First-principles data

BaAg₈ (Imm2, no. 44) by DFT-r2SCAN -> G 18 GPa, modulus of elasticity 49 GPa